Simulation summary

r²SCAN gives MnCuGa (P-62m) an energy above hull of 32 meV/atom, a cohesive energy of 3.48 eV/atom, a states at Fermi level of 0.37 per eV per atom, an unenhanced Sommerfeld coefficient of 2.61 mJ/(mol K²) and a density of 7.57 g/cm³. r²SCAN predicts that orthorhombic BaAg2In10 (Fmmm) has an energy above hull of 55 meV/atom, a cohesive energy of 2.62 eV/atom, a states at Fermi level of 0.38 per eV per atom, an unenhanced Sommerfeld coefficient of 11.7 mJ/(mol K²) and a density of 7.33 g/cm³. PBEsol+DMFT predicts that tetragonal HfTiLi (P4/nmm) has an electronic heat capacity coefficient γ of 5.688 mJ/(mol K²). r2SCAN+U+rVV10 gives cubic Rb2MnI6 (Fm-3m) an energy above hull of 81 meV/atom, a states at Fermi level of 0.54 per eV per atom, an unenhanced Sommerfeld coefficient of 11.43 mJ/(mol K²), a density of 4.69 g/cm³ and a formation energy with spin-orbit coupling of -0.988 eV/atom. r²SCAN predicts that hexagonal HfZr6Bi2 (P-62m) has an energy above hull of 60 meV/atom, a cohesive energy of 5.24 eV/atom, a states at Fermi level of 0.56 per eV per atom, an unenhanced Sommerfeld coefficient of 11.88 mJ/(mol K²), a density of 8.86 g/cm³ and a formation energy with spin-orbit coupling of -0.208 eV/atom. r²SCAN gives orthorhombic La2Au5Al3 (Ibam) an energy above hull of 43 meV/atom, a cohesive energy of 4.34 eV/atom, a states at Fermi level of 0.55 per eV per atom, an unenhanced Sommerfeld coefficient of 12.9 mJ/(mol K²), a density of 10.53 g/cm³ and a formation energy with spin-orbit coupling of -0.797 eV/atom. r²SCAN predicts that tetragonal YPd2Al2 (P4/nmm) has an energy above hull of 33 meV/atom, a cohesive energy of 4.80 eV/atom, a states at Fermi level of 0.65 per eV per atom, an unenhanced Sommerfeld coefficient of 7.70 mJ/(mol K²) and a density of 6.43 g/cm³. PBEsol+DMFT predicts that tetragonal Ti4Mn3Rh (P4/mmm) has an electronic heat capacity coefficient γ of 20.376 mJ/(mol K²). r2SCAN+rVV10 predicts that monoclinic SrCa2PuTe4 (P2/m) has an energy above hull of 32 meV/atom, a cohesive energy of 4.31 eV/atom, a states at Fermi level of 0.26 per eV per atom, an unenhanced Sommerfeld coefficient of 4.96 mJ/(mol K²), a density of 5.76 g/cm³ and a formation energy with spin-orbit coupling of -1.766 eV/atom. r2SCAN+U predicts that orthorhombic YMoO3 (Pnma) has an isochoric heat capacity (50 K) of 15.5 J/(mol K), an isochoric heat capacity (100 K) of 42.0 J/(mol K), an isochoric heat capacity (200 K) of 79.5 J/(mol K), an isochoric heat capacity (298 K) of 98.5 J/(mol K), an isochoric heat capacity (600 K) of 117.0 J/(mol K) and an isochoric heat capacity (1000 K) of 122.0 J/(mol K). r²SCAN gives rhombohedral CaY3Al8 (R3m) an energy above hull of 10 meV/atom, a cohesive energy of 4.12 eV/atom, a states at Fermi level of 0.65 per eV per atom, an unenhanced Sommerfeld coefficient of 18.5 mJ/(mol K²) and a density of 3.55 g/cm³. PBEsol+DMFT gives orthorhombic manganese tetraboride (MnB4) (Pnnm) an electronic heat capacity coefficient γ of 9.065 mJ/(mol K²).